Compound & Functional & log10 of the direct hole Auger coefficient Cp [cm⁶/s] & Intervalley separation from Γ to the lowest X or L valley [eV] \\
\hline
GaIn3As4 at a strain of +2% & VASP (HSE06, coarse mesh) & -27.88 & 0.689 \\